First-principles data

compound & space group & case & theory & result \\
\hline
CaAu6Si2 & P4/mmm & - & r²SCAN & energy above hull 2 meV/atom; cohesive energy 3.87 eV/atom; states at Fermi level 0.28 per eV per atom; unenhanced Sommerfeld coefficient 5.94 mJ/(mol K²); density 12.85 g/cm³; formation energy with spin-orbit coupling -0.326 eV/atom \\
monoclinic Rh$_2$Co$_3$Ni & C2/m & -1% [001] uniaxial strain & PBEsol+DMFT & electronic heat capacity coefficient γ 80.64 mJ/(mol K²) \\
tetragonal MoCrNi$_{14}$ & P4/mmm & - & r²SCAN & energy above hull 38 meV/atom; cohesive energy 4.62 eV/atom; states at Fermi level 1.17 per eV per atom; unenhanced Sommerfeld coefficient 44.2 mJ/(mol K²); density 9.22 g/cm³ \\
tetragonal TiNbIn$_2$ & P4/mmm & - & PBEsol+DMFT & electronic heat capacity coefficient γ 6.888 mJ/(mol K²) \\